According to optB88-vdW, kesterite Cu2ZnGeS4 (space group I-4) has a mean electron effective mass of 0.10 electron masses. At the r2SCAN meta-GGA level, tetragonal Na2U2SiO8F2 (space group I41/amd) shows a bulk over shear modulus of 2.76, a longitudinal sound speed of 4.65 km/s, a transverse sound speed of 2.30 km/s, a mean sound speed of 2.58 km/s, a Debye temperature of 312 K and a minimum lattice thermal conductivity of 0.85 W/(m K). According to r2SCAN+rVV10, amorphous Zr86Bi9Ti5 oxide (remark: a learned potential made the glass) has an electronic dielectric constant of 4.83 and a static dielectric constant of 28.3. According to r2SCAN meta-GGA, Sr7Y6SF30 (space group R-3) has a computed band gap of 5.89 eV. According to r2SCAN meta-GGA, rhombohedral AcOF (actinium oxyfluoride) (space group R-3m) has a mean Bader charge (Ac) of 2.33 e, a mean Bader charge (O) of -1.46 e and a mean Bader charge (F) of -0.86 e. According to r2SCAN+rVV10, monoclinic K2LiU2S6 (space group C2/m) has a field gradient Vzz (K) of -1.86 ×10²¹ V/m², a field gradient's asymmetry (K) of 0.39, a quadrupole coupling size (K) of 2.71 MHz, a highest NQR line (K) of 1.39 MHz, a field gradient Vzz (Li) of -0.045 ×10²¹ V/m² and a field gradient's asymmetry (Li) of 0.83. According to r2SCAN meta-GGA, monoclinic NaLaP4O12 (space group P21/c) has an energy above hull of 0.0 meV/atom, a cohesive energy of 5.58 eV/atom and a density of 3.28 g/cm³. At the r2SCAN + SOC level, tetragonal Cu2ZnSnS4 (copper zinc tin sulfide) (space group P-42c) (remark: The undoped crystal's own electrons and holes change the coefficient by 10 μV/K or more up to 10¹⁸ per cm³ at 600 K and up to 10¹⁹ at 900 K, and the second set's often at heavier doping and lower temperature too. Those values, of which some even have their sign reversed, hang on the gap, and on giving electrons and holes the same relaxation time. r2SCAN usually makes a gap too narrow. HSE06 gives these bands a gap of 1.28 eV) shows a undoped Seebeck coefficient with scattering by density of states (300 K) of -742 μV/K, a undoped Seebeck coefficient with scattering by density of states (600 K) of -354 μV/K and a undoped Seebeck coefficient with scattering by density of states (900 K) of -225 μV/K. According to HSE06 hybrid DFT, Ca2TeSe (space group P4/mmm) has a computed band gap of 2.53 eV. According to r2SCAN meta-GGA, Rb2PaTe3O12 (space group R-3m) has a daylight through a 10 nm film of 95 %, a width of hyperbolic range of 0.92 eV and a mean interband ε2 from 800 to 2500 nm of 0.01. At the r2SCAN meta-GGA level, tetragonal Mg3Ag12Ga (space group P4/mmm) shows a mean Bader charge (Mg) of 1.57 e, a mean Bader charge (Ag) of -0.41 e and a mean Bader charge (Ga) of 0.24 e. According to r2SCAN+rVV10, Ba2N (space group P-3m1) has a unscreened plasma energy of free electrons of 2.16 eV, a least unscreened plasma energy over polarisations of 0.95 eV, a lowest plasmon of 7.97 eV, an interband onset of 0.41 eV, a sunlight absorbed by an opaque piece of 73 % and a daylight through a 10 nm film of 55 %. At the r2SCAN meta-GGA level, hexagonal CeCuGe (space group P63/mmc) shows a nearest neighbours (Cu–Ge) of 2.46 Å and a nearest neighbours (Ce–Cu) of 3.18 Å. According to r2SCAN meta-GGA, tetragonal CoNi9Cu2 (space group P4/mmm) has a states at the Fermi level of 0.87 per eV per atom. According to r2SCAN+rVV10, orthorhombic CsAgZnS2 (space group Cmme) has a field gradient Vzz (Zn) of 1.52 ×10²¹ V/m², a field gradient's asymmetry (Zn) of 0.19, a quadrupole coupling size (Zn) of 4.47 MHz, a highest NQR line (Zn) of 1.33 MHz, a field gradient Vzz (S) of 2.97 ×10²¹ V/m² and a field gradient's asymmetry (S) of 0.08. At the r2SCAN meta-GGA level, L10 PdAu shows a permittivity at 633 nm (ε1) of -7.1 and a permittivity at 633 nm (ε2) of 16.